Calculations on Y2HfCo2 [Immm, #71] with r2SCAN meta-GGA yield a Fermi-level DOS projected onto Y 4d orbitals (per eV per Y atom) of 0.59, a Fermi-level DOS projected onto Hf 5d orbitals (per eV per Hf atom) of 0.99 and a Fermi-level DOS projected onto Co 3d orbitals (per eV per Co atom) of 0.60.

Calculations on GaTaSe2 [P-6m2, #187] with r2SCAN meta-GGA yield a Fermi-level DOS projected onto Ga 4s orbitals (per eV per Ga atom) of 0.092, a Fermi-level DOS projected onto Ga 4p orbitals (per eV per Ga atom) of 0.35, a Fermi-level DOS projected onto Ta 5d orbitals (per eV per Ta atom) of 0.75 and a Fermi-level DOS projected onto Se 4p orbitals (per eV per Se atom) of 0.13.

Calculations on Ge4Te2SeS [Fmm2] with r2SCAN+rVV10 yield a reflectance at a wavelength of 450 nm of 65 %, a reflectance at a wavelength of 550 nm of 64 %, a reflectance at a wavelength of 633 nm of 65 % and a reflectance at a wavelength of 650 nm of 65 %.

Calculations on Mn3Pt [P63/mmc, #194] with r2SCAN meta-GGA yield a ρλ product along the least favorable axis of 20.6 ×10⁻¹⁶ Ω m² and a degree of transport spin polarisation of 3 %.

With r2SCAN meta-GGA, we obtain for a self-trapped hole in GaAl3P4 [P-43m, #215] (remark: no self-trapped carrier was found) an energy gain of the trapped state over the delocalized state of 0.00 eV.

Calculations on Ca6InO8 [Fm-3m] with r2SCAN meta-GGA (remark: metallic, and in good metals electrons carry most of the heat) yield a Pugh ratio (K/G) of 1.70, a longitudinal sound velocity of 7.13 km s⁻¹, a transverse speed of sound of 4.09 km s⁻¹, a Debye-averaged speed of sound of 4.55 km s⁻¹, a θ_D of 555 K and a glass limit of κ_lat of 1.4 W m-1 K-1.

With HSE06 hybrid DFT, we obtain for defect chalcopyrite HgGa2Te4 [I-4] a calculated lowest direct bandgap of 1.53 eV, a calculated E_gap with SO coupling of 1.22 eV and a calculated lowest direct bandgap including spin-orbit interaction of 1.22 eV.

Calculations on the Ag2BeSiS4 (032) surface [Pc, #7] with r2SCAN+rVV10 (remark: perhaps lowered by a distortion) yield an E_surf of 0.5 J/m².

Calculations on La6GeSb2Te3 [C2/m, #12] with r2SCAN+rVV10 yield an elastic constant C46 of -9.7 GPa.

With r2SCAN meta-GGA, we obtain for CaCoCuGe2 [I-4m2, #119] a Fermi-level DOS projected onto Ca 3d orbitals (per eV per Ca atom) of 0.26, a Fermi-level DOS projected onto Co 3d orbitals (per eV per Co atom) of 1.08, a Fermi-level DOS projected onto Cu 3d orbitals (per eV per Cu atom) of 0.12, a Fermi-level DOS projected onto Ge 4s orbitals (per eV per Ge atom) of 0.034 and a Fermi-level DOS projected onto Ge 4p orbitals (per eV per Ge atom) of 0.29.

Calculations on Zr5Co2Pt [I4/mcm] with r2SCAN meta-GGA yield a Fermi-level DOS projected onto Zr 4d orbitals (per eV per Zr atom) of 1.08, a Fermi-level DOS projected onto Co 3d orbitals (per eV per Co atom) of 0.79 and a Fermi-level DOS projected onto Pt 5d orbitals (per eV per Pt atom) of 0.19.

With r2SCAN+rVV10 shifted to the HSE06 gap, we obtain for C10H10N4O8U [P-1, #2] a threshold energy for direct absorption of 1 per micrometer of 4.20 eV, a calculated onset energy in excess of the band gap E_g of 0.15 eV, a threshold energy for direct absorption of 10 per micrometer of 4.97 eV, an α_dir(589 nm) of 0.00 per μm and a maximum theoretical PV efficiency for a 0.5-micrometer-thick absorber (direct absorption only) of 0.0 %.

Calculations on AgHoO2 [R-3m, #166] (lattice fixed to that of NaHoO2) with r2SCAN meta-GGA yield a largest atomic spin magnetic moment of 3.886 μ_B.

With r2SCAN+rVV10, we obtain for a neutral Te vacancy defect in BiSb7Te12 [C2/m, #12] (Wyckoff position 8j (0.03, 0.38, 0.35), Te-rich limit) a formation energy of 1.6 eV.

With DFT (PBEsol), we obtain for Mg3ZnSe4 [Cmmm] a Debye temperature (elastic) of 350.2 K.

Calculations on TiCoRhIr [Pmmm, #47] with r2SCAN+SOC yield a magnetic anisotropy constant K of 5.52 MJ/m³ and a MAE of 1.9 meV per magnetic atom.

With vdW-DF3-opt1, we obtain for Co6Al5Ga3 [Pm, #6] (ordered, space group Pm, 42% unlike pairs) (remark: doubtful: it includes the strain energy of another functional's geometry) an E_rel (reference: Pm ordering, 75% unlike pairs) of 3.046 meV/atom.

With r2SCAN+U, we obtain for CsNiAsO4 [R-3, #148] a net magnetization of 0.0 μB/atom.

With r2SCAN+rVV10, we obtain for HgZnTe2 [I-42d, #122] (absolute temperature 300 K) an a-axis lattice thermal conductivity of a single 100 nm grain of 0.68 W m-1 K-1, a b-axis lattice thermal conductivity of a single 100 nm grain of 0.68 W m-1 K-1 and a κ_L ∥ c (within one 100 nm grain) of 0.64 W m-1 K-1.

Calculations on Sr2SiO4 [Fddd, #70] with r2SCAN meta-GGA yield a specific heat capacity at constant volume c_V (T = 298 K) of 0.487 kJ/(kg K).

With r2SCAN meta-GGA, we obtain for a-Si0.63Sr0.37O1.63 (remark: a learned potential made the glass) a static k value of 7.579.

Calculations on V4CoPt5 [Pmmm, #47] with r2SCAN meta-GGA yield a net magnetization of 0.0 μB/atom.

With r2SCAN+rVV10, we obtain for the BaSrCa2Se4 (31-1) surface [P2/m, #10] (outermost layer BaSrCa2Se4, subsurface BaSrCa2Se4) an offset of occupied surface levels above the VB edge of 0.53 eV and a mean in-plane tensile surface stress of 0.6 N/m.

Calculations on Nb3HfCN3 [I4mm] with DFT (PBEsol) yield a density of states within about 0.2 eV of the Fermi energy of 0.451 states/eV per atom, a G_VRH of 167.9 GPa, a Hill-averaged Young's modulus of 427.4 GPa, an elastic stiffness constant C11 of 696.7 GPa, an elastic stiffness constant C12 of 127.1 GPa and an elastic stiffness constant C13 of 136.8 GPa.

With TM, we obtain for neutral C in an interstitial position in HfZr4Ag [P4/mmm, #123] (24 atoms/cell) a density of states within about 0.4 eV of the Fermi energy of 1.000 states/eV per atom.

Calculations on La2Pd3ZnSn4 [P-4m2, #115] with r2SCAN meta-GGA yield a calculated band gap E_g of 0.0 eV.

Calculations on WNiP2 [P63/mmc, #194] with r2SCAN meta-GGA yield a Δa/a (%) per 1% ΔV/V of 0.36 and a percent expansion of the c axis for 1% volume expansion of 0.29.

Calculations on Fm-3m Ag(111) on P-3m1 BaMg2As2(0001) with r2SCAN+rVV10 yield a shortest nearest-neighbour distance across the interface of 2.66 Å and an interface dipole Δ of 1.18 eV.

Calculations on Mg3Pd2Ga2 [R-3m, #166] with r2SCAN meta-GGA yield a main component V_zz of the EFG tensor at Pd of 5.08 ×10²¹ V/m², an asymmetry parameter of the electric field gradient at Pd of 0.00, an absolute value of eQV_zz/h at the palladium nucleus of 81.0 MHz, a highest Pd NQR frequency of 24.3 MHz, a main component V_zz of the EFG tensor at Ga of 9.57 ×10²¹ V/m² and an asymmetry parameter of the electric field gradient at Ga of 0.00.

Calculations on K2S2 [P63/mmc] with r2SCAN+rVV10 yield a shortest S–S bond length of 2.15 Å and a first-neighbor distance r(K–S) of 3.10 Å.

Calculations on CuRuI6 [C2/m] with r2SCAN+U+rVV10 yield a main component V_zz of the EFG tensor at Cu of 2.19 ×10²¹ V/m², an asymmetry parameter of the electric field gradient at Cu of 0.71, an absolute value of eQV_zz/h at the copper nucleus of 11.7 MHz, a highest Cu NQR frequency of 6.30 MHz, a main component V_zz of the EFG tensor at Ru of 4.51 ×10²¹ V/m² and an asymmetry parameter of the electric field gradient at Ru of 0.17.

Calculations on the (11-20) surface of SrNiAl2 [R-3m] (6.3 Å film) with DFT (PBEsol) yield an electron work function of 3.6 eV.